DFT results

Sb3Te7 (space group #12) | r2SCAN+rVV10 | mass density 6.42 g/cm³ | E_hull (compound itself excluded from the hull) 51 meV atom⁻¹ | crystal binding energy relative to isolated atoms 2.64 eV/atom | electronic DOS g(E_F) 0.08 per eV per atom
Y2MoN3 (space group C2/m) | DFT (r2SCAN) | mass density 6.46 g/cm³ | E_hull (compound itself excluded from the hull) 94 meV atom⁻¹ | crystal binding energy relative to isolated atoms 6.14 eV/atom | electronic DOS g(E_F) 0.10 per eV per atom